Calculations on WNiO4 in C2/m with r2SCAN+U yield a C46 of 11.2 GPa.
Calculations on Sc5Te in Cm with DFT-r2SCAN yield a C46 of -7.7 GPa.
With r2SCAN+U, we obtain for MnFe3V2P6O24 in P1 a C44 of 56.9 GPa, a C55 of 47.9 GPa, a C66 of 46.2 GPa, a C14 of -7.6 GPa, a C15 of -20.8 GPa and a C16 of 3.7 GPa.
With r2SCAN+U, we obtain for CrBiGeO5 in P-1 a C44 of 59.4 GPa, a C55 of 74.0 GPa, a C66 of 79.4 GPa, a C14 of -11.9 GPa, a C15 of 26.9 GPa and a C16 of -25.1 GPa.
With r2SCAN+rVV10, we obtain for C30H24CdN4O8 in P-1 a C45 of -9.6 GPa, a C46 of -5.2 GPa and a C56 of -1.3 GPa.
With DFT-r2SCAN, we obtain for Cu2La2As3O in P2_1/m a C46 of -2.3 GPa.
Calculations on CdIn2SiAs4 in I-42m with r2SCAN+rVV10 yield a C11 of 94.8 GPa, a C12 of 49.4 GPa, a C13 of 52.4 GPa, a C33 of 86.4 GPa, a C44 of 42.6 GPa and a C66 of 40.0 GPa.
With DFT-r2SCAN, we obtain for Ga2Sc6CO in P4/mmm a C11 of 238 GPa, a C12 of 44.2 GPa, a C13 of 44.6 GPa, a C33 of 237 GPa, a C44 of 80.1 GPa and a C66 of 80.5 GPa.
With r2SCAN+rVV10, we obtain for RbSb2F7 in P2_1/c a C11 of 33.5 GPa, a C12 of 26.3 GPa, a C13 of 12.0 GPa, a C22 of 55.1 GPa, a C23 of 18.0 GPa and a C33 of 36.7 GPa.
Calculations on SnIr4Ca2Ge3 in P-4m2 with DFT-r2SCAN yield a C11 of 182 GPa, a C12 of 118 GPa, a C13 of 120 GPa, a C33 of 205 GPa, a C44 of 42.4 GPa and a C66 of 63.3 GPa.
Calculations on Ba2BiAlS5 in Cmc21 with r2SCAN+rVV10 and r2SCAN yield a C44 of 19.2 GPa, a C55 of 38.5 GPa and a C66 of 28.4 GPa.
With r2SCAN+rVV10, we obtain for Ba2CaAu3Bi4 in P-4m2 a C11 of 77.5 GPa, a C12 of 39.4 GPa, a C13 of 42.9 GPa, a C33 of 75.4 GPa, a C44 of 20.4 GPa and a C66 of 20.5 GPa.
With DFT-r2SCAN, we obtain for Fe3VTa4 in Pmmm a C11 of 324 GPa, a C12 of 151 GPa, a C13 of 151 GPa, a C22 of 302 GPa, a C23 of 173 GPa and a C33 of 296 GPa.
Calculations on RuGaF6 in R-3 with DFT-r2SCAN yield a C11 of 87.0 GPa, a C12 of 0.1 GPa, a C13 of 43.5 GPa, a C33 of 113 GPa, a C44 of 66.3 GPa and a C14 of -31.8 GPa.
With DFT-r2SCAN, we obtain for AlCuPtRh in F-43m a C11 of 277 GPa, a C12 of 187 GPa and a C44 of 118 GPa.
With r2SCAN+rVV10, we obtain for Ag(NO3)2 in C2/c a C11 of 46.3 GPa, a C12 of 57.6 GPa, a C13 of 17.6 GPa, a C22 of 85.0 GPa, a C23 of 19.7 GPa and a C33 of 21.4 GPa.